Computed values

cubic tin(IV) pyrophosphate (Pa-3); DFT (r2SCAN); formation energy: -2.2 eV/atom
Nb3O7Cl (Pnma); DFT (r2SCAN); hole mass (along c): 4.1 m_e; hole mass (along b): 6.8 m_e; hole mass (along a): 9.6 m_e
β-gallium(III) selenide (Cc), +0.8% biaxial strain parallel to (001); DFT-LDA; computed smallest direct gap: 0.927 eV; vs observed: unstrained Ga2Se3 (β, Cc): band gap 1.98 eV (300 K, electrical)
Ir2AuSi4 (R-3m); DFT (r2SCAN); states at the Fermi level per eV per atom of its element (Ir 5d): 0.29; states at the Fermi level per eV per atom of its element (Au 5d): 0.10; states at the Fermi level per eV per atom of its element (Si 3p): 0.32